First-principles data

crystal	symmetry	method	remark	result
Bi₄AsO₄I	No. 12	PBEsol	-	unit-cell volume (20 atoms) 390.7 Å³; volume per atom 19.54 Å³
SrPt2ZnIn	I-4m2	PET-OMAD-S (machine-learned potential)	-	unit-cell volume (Z = 2) 209.8 Å³
ordered Ge₀.₅Si₀.₅O₂	No. 4	CHGNet 0.3.0 (machine-learned potential)	-	unit-cell volume (12 atoms) 192.0 Å³
MnInF3	P213	r²SCAN+U	-	unit-cell volume 323.0 Å³; number of formula units Z 4
LiMgPtBi	No. 216	r2SCAN	-	unit-cell volume 293.7 Å³; number of formula units Z 4
La₆Mn₂InGaS₁₄	No. 143	PBEsol	not the ground state	unit-cell volume 537.8 Å³; number of atoms in the cell 24
NiSi₂	No. 164	PBEsol	-	unit-cell volume 37.23 Å³; number of atoms in the cell 3
NaTlHg2Cl8	P-1	r²SCAN+rVV10	-	unit-cell volume (Z = 1) 319.9 Å³
PbPtN	No. 131	HSE06	-	unit-cell volume (6 atoms) 114.0 Å³
Fr3OsF7	P4/mbm	r2SCAN	-	unit-cell volume (Z = 2) 481.1 Å³
Al₃SbAs₂O₁₂	No. 5	r2SCAN	-	unit-cell volume (36 atoms) 512.2 Å³; volume per atom 14.23 Å³
TiTaBi2	Cm	r²SCAN+rVV10	-	unit-cell volume (Z = 40) 3576 Å³